Calculated properties

formula	space group	system	method	result
SrNi2S3	P4_12_12	-	r2SCAN	average volume per atom 20.1 A^3/atom
CuAuSb2	Amm2	-	r2SCAN	Cu 3d orbital occupancy per atom 9.7; occupied Cu 3d band center relative to the Fermi level -3.02 eV; Au 5d orbital occupancy per atom 9.6; occupied Au 5d band center relative to the Fermi level -5.22 eV; Sb 5s orbital occupancy per atom 1.8; occupied Sb 5s band center relative to the Fermi level -9.25 eV
SiSn	P63mc	-1% biaxial strain in the (0001) plane	r2SCAN	average volume per atom 26.8 A^3/atom
K2Mg(CO3)2	R-3m	valence-band holes	r2SCAN with spin–orbit coupling	thermopower S with 1e+18 carriers/cm³ at 600 K 702 uV/K; thermopower S with 1e+19 carriers/cm³ at 600 K 504 uV/K; thermopower S with 1e+20 carriers/cm³ at 600 K 307 uV/K; thermopower S with 1e+21 carriers/cm³ at 600 K 122 uV/K
Y2Pd3AuSi4	P-4m2	-	r2SCAN	Y 4d orbital occupancy per atom 2.1; occupied Y 4d band center relative to the Fermi level -2.67 eV; Pd 4d orbital occupancy per atom 9.3; occupied Pd 4d band center relative to the Fermi level -3.85 eV; Au 5d orbital occupancy per atom 9.5; occupied Au 5d band center relative to the Fermi level -5.84 eV
TiVIr6	P4/mmm	-	r2SCAN	ħω_p (intraband, unscreened) 5.43 eV; solar energy absorption of an opaque layer 34 %; fraction of daylight transmitted by a 10-nm-thick film 8 %; width of the hyperbolic region 0.00 eV; average interband dielectric loss factor ε″ over the 800–2500 nm band 43
MgZn3Se4	P-4m2	-	r2SCAN	lowest q = 0 optical phonon frequency ν_opt (minus sign if imaginary) 56.51 cm-1; average electronic part of the relative permittivity 5.772; mean long-wavelength refractive index 2.402
Li2CdNiF6	R3	-	r2SCAN+U shifted to the HSE06 gap	refractive index at 589 nm (E ⊥ c) 1.52; nc(589 nm) 1.51
TaGe2	P6_222	(11-21) face	r2SCAN	surface energy γ 1.47 J m-2
SrNbO2N	Ima2	-	r2SCAN	Nb 4d orbital occupancy per atom 2.7; Nb 4d-band center vs. VBM (occupied states) -4.31 eV; O 2p orbital occupancy per atom 5.0; O 2p-band center vs. VBM (occupied states) -3.62 eV; N 2p orbital occupancy per atom 4.2; N 2p-band center vs. VBM (occupied states) -2.45 eV
MgZnNi4O8	C2/m	-	r2SCAN+U	compression modulus 155 GPa
Ca3Ti2Si4O14	C2/c	-	r2SCAN+U shifted to the HSE06 gap	long-wavelength refractive index 1.76; electronic dielectric constant 3.09; refractive index n (λ = 589 nm) 1.79; optical birefringence (λ → ∞) 0.074; optical anisotropy Δn (589 nm) 0.104; threshold energy for direct absorption of 1 per micrometer 2.58 eV
C6H8N4O6S2	C2/c	-	r2SCAN+rVV10	principal component of the electric field gradient at the sulfur site 0.90 ×10²¹ V/m²; asymmetry parameter of the electric field gradient at S 0.51; magnitude of CQ(S) 1.52 MHz; highest zero-field quadrupole resonance frequency of the S nuclei 0.791 MHz
TaGa2Al	-	(100) film, about 11 Å thick ({110} on the underlying tetragonal axes), with Cd for the outermost Al	r2SCAN	calculated bandgap 0.00 eV
Mg2Si2AsP3	C2	(30-1) face, P termination above Mg2Si2AsP	r2SCAN	occupied surface-state energy relative to the VBM 0.28 eV; empty surface state depth below EC 0.39 eV; average surface stress (fxx + fyy)/2 (positive in tension) 0.5 N/m
Nd2Ni5B4	C2/m	-	r2SCAN	volume-specific absorption cross-section σ_abs/V of a small sphere in H₂O (400–700 nm) 17 μm²/μm³; volume-specific absorption cross-section σ_abs/V of a small sphere in H₂O (700–1350 nm) 5.2 μm²/μm³